Al5Si [P4/mmm], spin-orbit: if heavy by r2SCAN → logarithmic average phonon frequency ω_log in r2SCAN, including any spin-orbit correction 18.7 meV, London magnetic penetration depth of the defect-free crystal (r2SCAN plus any SOC correction) 22 nm, coherence length ξ of the defect-free superconductor from r2SCAN, with any correction for spin-orbit interaction 202 nm, r2SCAN Fermi-surface spread of the superconducting gap Δ_k, including any spin-orbit correction 161 %, λ × mean-squared phonon energy from r2SCAN (SOC correction included, if any) 431 meV²